Calculated properties

Compound	Symmetry	Case	Functional	Remark	Result	measured
Bi₂MoO₆	Pca2₁	gap: HSE06, wavelength: 589, thickness: 500	r2SCAN with independent particles and HSE06's gap, where absorption reaches 1 per μm	0.34 eV above the gap	optical absorption edge taken at α = 1 μm⁻¹ 3.64 eV	-
Sr2La2MgTi3O12	P21/c	-	DFT (r2SCAN)	-	mean Bader effective charge QB of Sr 1.62 e; mean Bader effective charge QB of La 2.14 e; mean Bader effective charge QB of Mg 1.75 e; mean Bader effective charge QB of Ti 2.33 e; mean Bader effective charge QB of O -1.35 e	-
SrB2SiS6	P1	-	MACE-MPA-0 (machine-learned potential)	-	atomic volume 19 Å³ per atom	-
VW₈	I4/mmm	-	DFT (r2SCAN)	-	400–700 nm absorption cross section per volume of a sphere in water in the small-particle limit 11 μm²/μm³; 700–1350 nm absorption cross section per volume of a sphere in water in the small-particle limit 4.5 μm²/μm³	-
wurtzite AlN	P6₃mc	nitrogen self-interstitial adjacent to substitutional zirconium on the aluminum site	hybrid DFT (HSE06)	-	metastable (0/-) acceptor level above the valence band 5.38 eV; metastable (0/-) acceptor level below the conduction band 0.22 eV; metastable (-/2-) double acceptor level above the valence band 3.35 eV; metastable (-/2-) double acceptor level below the conduction band 2.25 eV	-
LaY0.875In0.125O3	Pnma	random alloy	hybrid DFT (HSE06)	-	theoretical energy band gap 6.0 eV	-
C₁₂H₈AgN₅S₃	C2	-	r2SCAN+D3(BJ)	-	atomic volume 13 Å³ per atom	-
ordered ZnS₀.₅Se₀.₂₅Te₀.₂₅	I4̄2m	-	DFT (r2SCAN)	-	lattice parameter a 5.647 Å; unit-cell parameter c 11.26 Å; density 4.924 g cm⁻³; average distance from each atom to its closest neighbor 2.410 Å	-
Cs₂Pt₃US₆	Fmmm	-	r2SCAN+rVV10	-	saturation magnetisation μ_0M_s 0.075 T	-
Ti₄ZnCoN₂	Amm2	(010) biaxial strain, ε = -1.2%	DFT-PBEsol	-	lattice parameter a 4.093 Å; lattice constant b 2.943 Å; unit-cell parameter c 15.31 Å; density 6.191 g cm⁻³; average distance from each atom to its closest neighbor 2.138 Å; min. Ti–1NN distance 2.016 Å	-
Hf₃RhCu₂	Cmmm	-	DFT (r2SCAN)	-	mean Bader basin volume V_Bader of Hf 14.6 Å3; mean Bader basin volume V_Bader of Rh 22.3 Å3; mean Bader basin volume V_Bader of Cu 17.6 Å3	-
Nb₇Ru	I4/mmm	-	DFT (r2SCAN)	-	resistivity × MFP, worst axis 11.0 ×10⁻¹⁶ Ω m²	-
Fr2KU2Si4O14	Cmmm	-	r2SCAN+U	-	formation enthalpy -3.1 eV per atom	-
ordered Mg₀.₅Cd₀.₅Se₀.₂₅S₀.₇₅	P1	-	OFR2	-	formation enthalpy -1.0 eV per atom	-
CrPO₄	Pnma	-	r2SCAN+U	-	Néel temperature 11 K; mean-field ordering temperature 16 K; Curie-Weiss temperature θCW -6.4 K; width of the magnon spectrum 3.2 meV; maximum magnon velocity 1.2 km s⁻¹; smallest spin wave velocity 0.68 km s⁻¹	CrPO4 (β, CrVO4 type, Cmcm): Néel temperature 22 K
tetragonal FePt (100)/cubic KHgF₃ (110)	-	-	r2SCAN+rVV10	this method failed a lab check: work of separation	separation work 2.58 J/m²	-